Computed values

intermetallic Na₂Mg₂Zn₁₅ (R3̄m, No. 166)
functional: r2SCAN, from the optical spectrum
intraband plasma frequency: 5.44 eV

crystalline PtRh on amorphous Al2O3 with 7 O/nm² between them
functional: r2SCAN with HSE06 band edges
remark: a learned potential made the glass; doubtful
hole barrier height: 1.828 eV